Computed values

When Sr(VO)2(PO4)2 (Fdd2, No. 43) (bands: r2scan) is calculated with constrained RPA (on r2SCAN's bands without spin), the constrained-RPA on-site interaction U for the frontier d manifold is 3.4 eV, the U/W (cRPA, frontier d bands) is 9.72 and the energy cost of moving an electron between two ions divided by the hopping broadening of its orbitals is 12.24.